First-principles data

Sn7GaCu8Mg8 (space group F-43m, #216) by r²SCAN → unit cell volume 1861 Å³, number of atoms in the cell 96
La2SiBr2 (space group P21/m) by GGA-PBEsol → unit-cell volume (10 atoms) 277.9 Å³, volume per atom 27.79 Å³
cubic TiO2 (space group Fm-3m, #225) by GGA-PBE → unit cell volume 113.1 Å³, number of atoms in the cell 12
CaFe2P2 (space group I4/mmm) by r²SCAN → unit cell volume (Z = 2) 160.3 Å³
Zr5Fe4Co (space group P4/mmm) by GGA-PBEsol → cell volume (10 atoms) 153.3 Å³
BiPtLaO6 (space group P312, #149) by OFR2 → conventional cell volume 130.6 Å³, number of formula units Z 1
PuHICl (space group R3m) by r2SCAN+rVV10 → unit-cell volume (hexagonal axes, 12 atoms) 291.6 Å³
Zr2Ti2CN3 (space group R-3m, #166) by PET-MAD-S 1.6 (machine-learned potential) → unit cell volume (hexagonal axes, Z = 3) 265.4 Å³, volume per atom 11.06 Å³
anti-CdI2-type Ti2O by r²SCAN → unit cell volume 36.30 Å³, number of atoms in the cell 3, volume per atom 12.10 Å³
TiZrHfSSe5 (space group P1, #1) by optB88-vdW → unit cell volume (9 atoms) 219.6 Å³
LaN3O9 (space group C222_1, #20) by GGA-PBEsol → volume of the unit cell 846.8 Å³, number of formula units Z 4
Mn4VTi (space group P-3m1, #164) by HSE → volume of the unit cell (12 atoms) 140.2 Å³
LiLaNCl (space group R3m) by r²SCAN → cell volume V (hexagonal axes, Z = 3) 240.5 Å³, volume per atom 20.04 Å³
In8CuAu (space group C222, #21) by GGA-PBEsol → volume of the unit cell 474.6 Å³, number of atoms in the cell 20
SrCa3 (space group Pm-3m) by GGA-PBE → unit cell volume 180.7 Å³, number of formula units Z 1, volume per atom 45.16 Å³
Au2TiCaGe (space group I-4m2, #119) by r²SCAN → unit cell volume 201.4 Å³, number of atoms in the cell 10
Ni7Pd (space group Fm-3m) by r²SCAN → unit cell volume 358.1 Å³, number of formula units Z 4
Nb3TaS4Se4 (space group P3m1, #156) by GFN1-xTB (tight binding) → cell volume V 202.7 Å³, number of formula units Z 1
Hf3CuO (space group Cmcm) by r²SCAN → volume of the conventional unit cell (20 atoms) 315.0 Å³
ordered NiGe0.5Si0.5 (space group P2_1/m, #11) by SevenNet-0 (machine-learned potential) → volume of the unit cell 206.2 Å³, number of atoms in the cell 16
Li3BiO4 (space group I-42m) by GGA-PBEsol → cell volume V (Z = 2) 191.0 Å³
alpha-Ta5Si3 (space group I4/mcm) by r²SCAN → cell volume 506.3 Å³, number of formula units Z 4
hexagonal close-packed Re by LAK → cell volume 29.99 Å³, number of atoms in the cell 2
InScLaMg (space group F-43m, #216) by AM05 → unit-cell volume 412.3 Å³, number of formula units Z 4, volume per atom 25.77 Å³